Tm(HCO2)3 [No. 160], p-type carriers; HSE06; peak relaxation-time-normalized power factor at 300 K: 50 ×10¹⁰ W/(m K² s); peak relaxation-time-normalized power factor at 600 K: 78 ×10¹⁰ W/(m K² s); peak relaxation-time-normalized power factor at 900 K: 93 ×10¹⁰ W/(m K² s)
BaB2O4 [R-3c], holes; HSE06 + SOC; peak relaxation-time-normalized power factor at 300 K: 13 ×10¹⁰ W/(m K² s); peak relaxation-time-normalized power factor at 600 K: 12 ×10¹⁰ W/(m K² s); peak relaxation-time-normalized power factor at 900 K: 11 ×10¹⁰ W/(m K² s)
Cs3PdH5 [No. 127], electron transport; HSE06 + SOC; peak relaxation-time-normalized power factor at 600 K: 26 ×10¹⁰ W/(m K² s); peak relaxation-time-normalized power factor at 900 K: 39 ×10¹⁰ W/(m K² s)
BaSrZrSnO6 [F-43m], electrons; r2SCAN + SOC; peak relaxation-time-normalized power factor at 300 K: 17 ×10¹⁰ W/(m K² s); peak relaxation-time-normalized power factor at 600 K: 52 ×10¹⁰ W/(m K² s); peak relaxation-time-normalized power factor at 900 K: 83 ×10¹⁰ W/(m K² s)
norsethite BaMg(CO3)2 [No. 167], p-type carriers; r2SCAN + SOC; peak relaxation-time-normalized power factor at 300 K: 7.4 ×10¹⁰ W/(m K² s); peak relaxation-time-normalized power factor at 600 K: 19 ×10¹⁰ W/(m K² s); peak relaxation-time-normalized power factor at 900 K: 27 ×10¹⁰ W/(m K² s)
Ag2ZnSiTe4 [I-4], holes; HSE06 + SOC; (S²σ/τ)_max at T = 300 K subject to abs(S) ≥ 100 μV/K: 5.3 ×10¹⁰ W/(m K² s)
CaZn3O4 [Amm2], holes; r2SCAN + SOC; peak relaxation-time-normalized power factor at 300 K: 18 ×10¹⁰ W/(m K² s); peak relaxation-time-normalized power factor at 600 K: 39 ×10¹⁰ W/(m K² s); peak relaxation-time-normalized power factor at 900 K: 51 ×10¹⁰ W/(m K² s)
antiperovskite Sr3SnO [Pm-3m], electrons; HSE06 + SOC; peak relaxation-time-normalized power factor at 300 K: 3.0 ×10¹⁰ W/(m K² s); peak relaxation-time-normalized power factor at 600 K: 9.7 ×10¹⁰ W/(m K² s); peak relaxation-time-normalized power factor at 900 K: 18 ×10¹⁰ W/(m K² s)
Zn3SeS2 [No. 9], p-type carriers; r2SCAN + SOC; peak relaxation-time-normalized power factor at 300 K: 13 ×10¹⁰ W/(m K² s); peak relaxation-time-normalized power factor at 600 K: 40 ×10¹⁰ W/(m K² s); peak relaxation-time-normalized power factor at 900 K: 67 ×10¹⁰ W/(m K² s)
rock-salt RbF, p-type carriers; r2SCAN + SOC; peak relaxation-time-normalized power factor at 300 K: 69 ×10¹⁰ W/(m K² s); peak relaxation-time-normalized power factor at 600 K: 85 ×10¹⁰ W/(m K² s); peak relaxation-time-normalized power factor at 900 K: 83 ×10¹⁰ W/(m K² s)
omeiite (OsAs2) [No. 58], electron transport; HSE06 + SOC; peak relaxation-time-normalized power factor at 300 K: 15 ×10¹⁰ W/(m K² s); peak relaxation-time-normalized power factor at 600 K: 51 ×10¹⁰ W/(m K² s); peak relaxation-time-normalized power factor at 900 K: 93 ×10¹⁰ W/(m K² s)
Se [No. 20], p-type carriers; HSE06 + SOC; peak relaxation-time-normalized power factor at 300 K: 22 ×10¹⁰ W/(m K² s); peak relaxation-time-normalized power factor at 600 K: 55 ×10¹⁰ W/(m K² s); peak relaxation-time-normalized power factor at 900 K: 75 ×10¹⁰ W/(m K² s)
Pd2Sb [No. 36], p-type carriers; HSE06 + SOC; peak relaxation-time-normalized power factor at 600 K: 0.47 ×10¹⁰ W/(m K² s); peak relaxation-time-normalized power factor at 900 K: 2.8 ×10¹⁰ W/(m K² s)
zinc-blende Ge0.5Si0.5, electron transport; HSE06 + SOC; peak relaxation-time-normalized power factor at 300 K: 17 ×10¹⁰ W/(m K² s); peak relaxation-time-normalized power factor at 600 K: 44 ×10¹⁰ W/(m K² s); peak relaxation-time-normalized power factor at 900 K: 99 ×10¹⁰ W/(m K² s)
As2Se2S [No. 166], p-type carriers; r2SCAN + SOC (remark: The undoped crystal's own electrons and holes change the coefficient by 10 μV/K or more up to 10¹⁸ per cm³ at 600 K and up to 10¹⁹ at 900 K, and the second set's often at heavier doping and lower temperature too. Those values hang on the gap, and on giving electrons and holes the same relaxation time. r2SCAN usually makes a gap too narrow. HSE06 gives these bands a gap of 0.80 eV); peak relaxation-time-normalized power factor at 300 K: 26 ×10¹⁰ W/(m K² s); peak relaxation-time-normalized power factor at 600 K: 64 ×10¹⁰ W/(m K² s); peak relaxation-time-normalized power factor at 900 K: 96 ×10¹⁰ W/(m K² s)
YAg(CO3)2 [C2/c], electrons; HSE06 + SOC; peak relaxation-time-normalized power factor at 300 K: 3.8 ×10¹⁰ W/(m K² s); peak relaxation-time-normalized power factor at 600 K: 10 ×10¹⁰ W/(m K² s); peak relaxation-time-normalized power factor at 900 K: 18 ×10¹⁰ W/(m K² s)
BaAu2F8 [No. 82], electron transport; r2SCAN + SOC (remark: The electrons are so heavy that they may hop rather than move in bands, which the calculation assumes); peak relaxation-time-normalized power factor at 300 K: 4.4 ×10¹⁰ W/(m K² s); peak relaxation-time-normalized power factor at 600 K: 4.5 ×10¹⁰ W/(m K² s); peak relaxation-time-normalized power factor at 900 K: 3.7 ×10¹⁰ W/(m K² s)
La3SiN4F [Pnma], holes; r2SCAN + SOC; peak relaxation-time-normalized power factor at 300 K: 14 ×10¹⁰ W/(m K² s); peak relaxation-time-normalized power factor at 600 K: 22 ×10¹⁰ W/(m K² s); peak relaxation-time-normalized power factor at 900 K: 24 ×10¹⁰ W/(m K² s)
NaGeTaO5 [No. 15], p-type carriers; HSE06 + SOC (remark: The holes are so heavy that they may hop rather than move in bands, which the calculation assumes); peak relaxation-time-normalized power factor at 300 K: 15 ×10¹⁰ W/(m K² s); peak relaxation-time-normalized power factor at 600 K: 24 ×10¹⁰ W/(m K² s); peak relaxation-time-normalized power factor at 900 K: 26 ×10¹⁰ W/(m K² s)
YCuOSe [P4/nmm], electrons; HSE06 + SOC; (S²σ/τ)_max at T = 600 K subject to abs(S) ≥ 100 μV/K: 5.9 ×10¹⁰ W/(m K² s)
Mg2Si2As3P [No. 5], p-type carriers; HSE06 + SOC; peak relaxation-time-normalized power factor at 300 K: 18 ×10¹⁰ W/(m K² s); peak relaxation-time-normalized power factor at 600 K: 43 ×10¹⁰ W/(m K² s); peak relaxation-time-normalized power factor at 900 K: 59 ×10¹⁰ W/(m K² s)
BaSi7P10 [P1], holes; r2SCAN + SOC (remark: The undoped crystal's own electrons and holes change the coefficient by 10 μV/K or more up to 10¹⁸ per cm³ at 900 K, and the second set's often at heavier doping and lower temperature too. Those values hang on the gap, and on giving electrons and holes the same relaxation time. r2SCAN usually makes a gap too narrow. HSE06 gives these bands a gap of 1.38 eV); peak relaxation-time-normalized power factor at 300 K: 9.4 ×10¹⁰ W/(m K² s); peak relaxation-time-normalized power factor at 600 K: 14 ×10¹⁰ W/(m K² s); peak relaxation-time-normalized power factor at 900 K: 15 ×10¹⁰ W/(m K² s)
SrAg2S2 [No. 164], p-type carriers; HSE06 + SOC; peak relaxation-time-normalized power factor at 300 K: 18 ×10¹⁰ W/(m K² s); peak relaxation-time-normalized power factor at 600 K: 47 ×10¹⁰ W/(m K² s); peak relaxation-time-normalized power factor at 900 K: 77 ×10¹⁰ W/(m K² s)
SrIn [Fdd2], holes; r2SCAN + SOC (remark: The undoped crystal's own electrons and holes change the coefficient by 10 μV/K or more up to 10²⁰ per cm³ at 300 K, up to 10²¹ at 600 K and up to 10²¹ at 900 K, and the second set's often at heavier doping and lower temperature too. Those values, of which some even have their sign reversed, hang on the overlap, and on giving electrons and holes the same relaxation time. r2SCAN can close a real gap. HSE06 gives these bands no gap); peak relaxation-time-normalized power factor at 300 K: 6.1 ×10¹⁰ W/(m K² s); peak relaxation-time-normalized power factor at 600 K: 8.9 ×10¹⁰ W/(m K² s); peak relaxation-time-normalized power factor at 900 K: 3.6 ×10¹⁰ W/(m K² s)